Simulation summary

According to r2SCAN, without spin-orbit coupling, averaged at 300 K, over all directions, Ruddlesden-Popper Ba2SnO4 in I4/mmm has a mean hole effective mass m_h* of 2.21 m₀.